With r2SCAN+rVV10 and r2SCAN, we obtain for monoclinic In3AsSe3 in Cm (remark: signs depend on the cell's orientation) a piezoelectric charge constant (d11) of 3.2 pC/N, a piezoelectric charge constant (d12) of 0.2 pC/N, a piezoelectric charge constant (d13) of -0.8 pC/N, a piezoelectric charge constant (d15) of 7.7 pC/N, a piezoelectric charge constant (d24) of 4.7 pC/N and a piezoelectric charge constant (d26) of 1.2 pC/N.